Compound, Space group, System, Theory, BEEF-vdW ensemble spread of the O* binding energy [eV]
cubic Co21Al2B6, "Fm-3m, No. 225", (111) facet, the study of adsorption in BEEF-vdW (on RPBE's structures), 0.17